According to r2SCAN meta-GGA, KBaBiPoO6 (P21/m, No. 11) has an E_hull of 6 meV/atom, an E_coh per atom of 4.08 eV per atom, an electronic density of states at the Fermi level N(EF) of 0.10 per eV per atom, a bare linear specific-heat coefficient γb of 2.4 mJ/(mol K²), a crystal density of 7.11 g/cc and a SOC-corrected formation energy of -1.515 eV per atom.
According to r2SCAN meta-GGA, Sc3MgIn (Cmcm, No. 63) has an E_hull of 19 meV/atom, an E_coh per atom of 3.53 eV per atom, an electronic density of states at the Fermi level N(EF) of 0.66 per eV per atom, a bare linear specific-heat coefficient γb of 7.75 mJ/(mol K²) and a crystal density of 3.95 g/cc.
According to r2SCAN meta-GGA, La4CoInSb (Cmcm, No. 63) has an E_hull of 57 meV/atom, an E_coh per atom of 4.25 eV per atom, an electronic density of states at the Fermi level N(EF) of 0.65 per eV per atom, a bare linear specific-heat coefficient γb of 10.64 mJ/(mol K²), a crystal density of 6.38 g/cc and a SOC-corrected formation energy of -0.629 eV per atom.
At the r2SCAN meta-GGA level, ZrFe3 (R-3m) shows an E_hull of 21 meV/atom, an E_coh per atom of 5.06 eV per atom, an electronic density of states at the Fermi level N(EF) of 0.41 per eV per atom, a bare linear specific-heat coefficient γb of 3.88 mJ/(mol K²) and a crystal density of 7.53 g/cc.
According to r2SCAN meta-GGA, NbNi2Rh6 (C2/m, No. 12) has an E_hull of 75 meV/atom, an E_coh per atom of 5.56 eV per atom, an electronic density of states at the Fermi level N(EF) of 1.12 per eV per atom, a bare linear specific-heat coefficient γb of 23.85 mJ/(mol K²) and a crystal density of 11.33 g/cc.
According to r2SCAN meta-GGA, Fe5IrAl6 (Cmmm, No. 65) has an E_hull of 48 meV/atom, an E_coh per atom of 4.69 eV per atom, an electronic density of states at the Fermi level N(EF) of 0.28 per eV per atom, a bare linear specific-heat coefficient γb of 7.8 mJ/(mol K²), a crystal density of 6.88 g/cc and a SOC-corrected formation energy of -0.353 eV per atom.
At the r2SCAN meta-GGA level, Ba8Au2P (C2/m, No. 12) shows an E_hull of 54 meV/atom, an E_coh per atom of 2.96 eV per atom, an electronic density of states at the Fermi level N(EF) of 0.69 per eV per atom, a bare linear specific-heat coefficient γb of 17.9 mJ/(mol K²), a crystal density of 4.57 g/cc and a SOC-corrected formation energy of -0.546 eV per atom.
According to r2SCAN meta-GGA, MnRhP (Pnma, No. 62) has an E_hull of 0.0 meV/atom, an E_coh per atom of 4.77 eV per atom, an electronic density of states at the Fermi level N(EF) of 0.36 per eV per atom, a bare linear specific-heat coefficient γb of 2.58 mJ/(mol K²) and a crystal density of 7.82 g/cc.